First-principles data

RS-DDH run on LaOH (R-3m), on the lattice of AcOH finished: calculated min. direct gap = 5.261 eV
r2SCAN+U run on K3FeO4 (001) (Pnma), K2O-terminated, with O beneath finished: μ_loc (topmost Fe atoms) = 2.33 Bohr magnetons
r2SCAN+SOC run on NiFeSe2 (P-4m2) finished: orbital moment per Ni atom (M ∥ c) = 0.049 Bohr magnetons, m_orb(Ni) for M ∥ b = 0.044 Bohr magnetons
r2SCAN+rVV10 run on amorphous 58.3SiO2·14.3B2O3·27.4ZnO (remark: a learned potential made the glass; the cells have voids) finished: high-frequency dielectric constant ε_∞ = 2.40, ε_static = 5.25
r2SCAN+U and HSE06 run on MgZn2Ti3O8 (C2/m) finished: position of the strongest infrared absorption band = 298 cm-1, highest infrared intensity among the vibrational modes = 1732 km/mol, total IR intensity = 14458 km/mol, highest longitudinal-optic (LO) polar mode frequency = 728 cm-1
r²SCAN run on Ag2Ga3Al4 (C2/m) finished: resistivity × MFP, worst axis = 10.4 ×10⁻¹⁶ Ω m²
r²SCAN run on Eu6CrSi2S14 (P3) finished: average Bader charge of Eu = 1.76 e, average Bader charge of Cr = 1.39 e, average Bader charge of Si = 2.73 e, average Bader charge of S = -1.24 e
r²SCAN run on Ta2PtAg3 (R-3m) finished: DOS within ~0.2 eV of E_F = 1.192 states/eV per atom
r²SCAN run on TlMnSe2 (R-3m) finished: dip position in the reflection spectrum = 560 nm, dip reflectivity R_dip = 27 %
r²SCAN run on Cu2Au3Al2 (C2/m) finished: resistivity × MFP, worst axis = 12.4 ×10⁻¹⁶ Ω m²
r2SCAN+rVV10 run on NaDySe2 (R-3m), at 300 K finished: ω at 50% κ_ph accumulation (100 nm grains) = 71 cm-1, ω at 90% κ_ph accumulation (100 nm grains) = 145 cm-1
PET-OMAD-S (machine-learned potential) run on ZrTa3Al2C2 (P3m1) finished: lowest zone-center optical phonon frequency (negative if imaginary) = 62.04 cm-1
r²SCAN run on Y4Ti3O12 (P-1) finished: formation energy relative to the convex hull = 57 meV/atom, atomisation energy per atom = 7.04 eV atom⁻¹, ρ = 4.79 g/cm³
HSE06 run on TaV4Ga3 (Immm) finished: DOS within ~0.2 eV of E_F = 0.389 states/eV per atom
r²SCAN run on NaTb(SO4)2·H2O (P3121) finished: conduction-band effective mass parallel to the ab plane = 0.58 m₀, m_e*[001] = 0.54 m₀
rev-vdW-DF2 run on Ta3WSe2S6 (Imm2) finished: calculated E_gap = 0.0 eV
r²SCAN run on Mg2Ni3Si (P63/mmc) finished: resistivity × MFP, worst axis = 24.5 ×10⁻¹⁶ Ω m²
r²SCAN run on TeSe2 (P-1) finished: ρ = 5.22 g/cm³, formation energy with respect to competing phases = 23 meV/atom, atomisation energy per atom = 2.43 eV atom⁻¹
r2SCAN+SOC run on Ti3CoC (Cmcm) finished: orbital moment per Co atom (M ∥ c) = 0.033 Bohr magnetons
r²SCAN run on Na2Mg2F7 (Fd-3m) finished: ħω_p = 0.64 eV, rms band velocity at the Fermi level = 0.40 ×10⁵ m/s, figure of merit ρ_0λ = 57.3 ×10⁻¹⁶ Ω m², spin polarization of the current = -100 %
r²SCAN run on Cs2ReClF5 (I4mm) finished: Re NQCC (absolute value) = 214 MHz, highest ν_NQR(Re) = 64.2 MHz, V_zz at the Cl nucleus = 12.6 ×10²¹ V/m², η of the EFG at Cl = 0.00, Cl NQCC (absolute value) = 25.0 MHz, highest ν_NQR(Cl) = 12.5 MHz
r2SCAN and r2SCAN+rVV10 run on AgGaSnSe4 (I-4) finished: refractive index n_⊥ for polarisation normal to c = 2.762, refractive index for polarisation parallel to the c-axis = 2.781
r²SCAN run on Cs2AgF4 (Cmce) finished: elongation of the equilibrium morphology = 1, degree of flatness of the equilibrium particle shape = 1.74, fraction of the Wulff shape covered by the predominant {hkl} family = 47 %, surface energy weighted by Wulff facet area fractions = 0.19 J m-2, formation energy E_f of 5 nm NPs = -2.285 eV atom⁻¹, Wulff crystal sphericity = 0.794
r2SCAN+U run on Co5(P2O7)4 (P-1) finished: closest P–O contact distance = 1.48 Å, closest Co–O contact distance = 1.82 Å